Computed values

Ag2Ga2SeS3 (C2) / a model fitted to full electron-phonon transport (PBEsol, on bands fitted to HSE06's, with spin-orbit coupling) / maximum n-type power factor (direction-averaged, from a model fitted to full matrix elements) 5.9 μW/(cm K²)
BaMgZnP2 (P3m1), carriers: electrons / a model fitted to full electron-phonon transport (PBEsol, on bands fitted to HSE06's) / maximum n-type power factor (direction-averaged, from a model fitted to full matrix elements) 14 μW/(cm K²)
BaAu2S2 (I41/amd) / a model fitted to full electron-phonon transport (PBEsol, on bands fitted to HSE06's, with spin-orbit coupling) / maximum n-type power factor (direction-averaged, from a model fitted to full matrix elements) 7.1 μW/(cm K²)